Computed values

HSE06+SOC predicts that the Al0.0625Ga0.9375As0.625P0.375/AlP0.375As0.625 heterojunction grown on GaAs(001) has an electron barrier from the first layer into the second of -0.292 eV, a hole barrier from the first layer into the second of 0.558 eV, a calculated first layer's gap of 1.669 eV and a calculated second layer's gap of 1.935 eV.
HSE06+SOC predicts that the Ga0.4375In0.5625Sb/In0.8125Al0.1875As0.3125Sb0.6875 heterojunction grown on InAs0.625Sb0.375(110) has an electron barrier from the first layer into the second of -0.117 eV and a calculated second layer's gap of 0.379 eV.